DFT results

- TaRhP (space group P-62m, #189): WC (remark: doubtful: it includes the strain energy of another functional's geometry) formation energy per atom -0.83 eV/atom
- CoNi<sub>4</sub>Pt<sub>7</sub> (space group P-1, #2): DFT-r2SCAN formation energy per atom -0.09 eV/atom
- ScWReO8 (space group P3m1): r²SCAN+rVV10 formation energy per atom -2.43 eV/atom
- LaPd<sub>5</sub> (space group Cmmm, #65): DFT-r2SCAN formation energy per atom -0.53 eV/atom
- AmI<sub>5</sub> (space group Cm, #8): r²SCAN+rVV10 formation energy per atom -0.86 eV/atom
- LiTeF<sub>5</sub> (space group Cc, #9): DFT-r2SCAN formation energy per atom -2.52 eV/atom
- C<sub>2</sub>Cl<sub>4</sub>N<sub>3</sub>P (space group Cmcm, #63): DFT (LDA) formation energy per atom -0.41 eV/atom
- Ti<sub>3</sub>Ru<sub>4</sub>Ni<sub>2</sub>Al<sub>3</sub> (space group P-3m1, #164), P-3m1 ordered phase, 67% dissimilar pairs: PET-OMat-S (machine-learned potential) formation energy per atom -0.74 eV/atom